Computed values

| crystal | space group | system | theory | result |
|---|---|---|---|---|
| tetragonal IrNi$_6$Au | P4/mmm, #123 | at the lattice parameters of IrNi$_6$Cu | PBEsol+DMFT | largest lasting moment of a d shell in the paramagnet 0.301 μB; largest instantaneous moment of a d shell 1.048 μB; mass enhancement of the quasiparticles 1.705 |
| cubic Rh$_2$NiSn | Fm$\bar{3}$m, #225 | - | PBEsol+DMFT | largest lasting moment of a d shell in the paramagnet 0.744 μB; largest instantaneous moment of a d shell 1.153 μB |